Computed values

Within r2SCAN, Li2La2O2TeSe [P4mm] is found to have a distance to the next valence band of 0.00 eV.

Within PBEsol+SOC, EuGe2-type barium disilicide (-2.25% biaxial strain in the (11-20) plane) is found to have a density of states within about 0.2 eV of the Fermi level of 0.359 states/eV per atom and a mean Fermi velocity of 5.636 10⁵ m/s.

The (001) surface of cadmium zinc selenide (CdZn4Se5) [I-4m2, No. 119] (outermost layer half a plane of Zn, subsurface Se, Zn, Se, Zn, Se and Cd, from the bulk band edges) was studied in HSE06, where its surface electron affinity equals 3.85 eV.

Within M05-2X, cadmium mercury oxide (Cd2HgO3) [Imm2, No. 44] is found to have a theoretical smallest direct gap of 3.076 eV.

titanium trisulfide [Cmcm, No. 63] was studied in r²SCAN with spin–orbit coupling (remark: The undoped crystal's own electrons and holes change the coefficient by 10 μV/K or more up to 10¹⁹ per cm³ at 600 K and up to 10¹⁹ at 900 K, and the second set's often at heavier doping and lower temperature too. Those values hang on the gap, and on giving electrons and holes the same relaxation time. r2SCAN usually makes a gap too narrow. HSE06 gives these bands a gap of 1.00 eV), where its undoped carriers of each sign (300 K) equals 9e+15 per cm³, its undoped carriers of each sign (600 K) equals 1.5e+18 per cm³ and its undoped carriers of each sign (900 K) equals 1.1e+19 per cm³.

Within r2SCAN, magnesium manganese antimonide (Mg5MnSb4) [P3m1, No. 156] is found to have a mean spins with what they induce (Mn) of 4.82 μB.

Within r²SCAN+U shifted to the HSE06 gap, cesium barium molybdenum fluoride (CsBa2MoF8) [P2/m, No. 10] is found to have an onset of direct absorption at 1 per μm of 6.70 eV, a theoretical onset above band gap of 2.15 eV, an onset of direct absorption at 10 per μm of 7.91 eV, a direct absorption at 589 nm of 0.00 per μm and an efficiency of an ideal solar cell 0.5 μm thick by direct absorption of 0.0 %.

ruthenium boride (Ru2B) [Pnnm, No. 58] was studied in r²SCAN+SOC, where its density of states within about 0.4 eV of the Fermi level equals 0.866 states/eV per atom.